Simulation summary

Formula	Symmetry	Case	Functional	Film refractive index at 193 nm	Extinction coefficient κ of the film at a wavelength of 193 nm
BiGeSbO6	P312, #149	gap: HSE06, wavelength: 193, period: 100, width: 30, height: 150	r2SCAN with the gap of HSE06, with independent particles	2.43	1.01